{"formula": "Si", "xc": "r2SCAN", "directionally averaged linear thermal expansion coefficient αL at 1000 K [ppm/°C]": 4.3, "directionally averaged linear thermal expansion coefficient αL at 1300 K [ppm/°C]": 4.3}